Computed values

Within DFT (r2SCAN), Ba2AgTaO5 (#11) is found to have a volume of the conventional unit cell of 308.9 Å³ and a number of atoms in the cell of 18. HfSbSiSe6 (#14) was studied in r2SCAN+rVV10, where its volume of the conventional unit cell (72 atoms) equals 1879 Å³. Pt4Cu3Al (#229) was studied in DFT (r2SCAN), where its volume of the conventional unit cell equals 216.5 Å³, its number of atoms in the cell equals 16 and its volume per atom equals 13.53 Å³. Within DFT (r2SCAN), Ca6La6O3(BO3)7F3 (#174) is found to have a volume of the conventional unit cell (Z = 1) of 579.6 Å³ and a volume per atom of 12.60 Å³.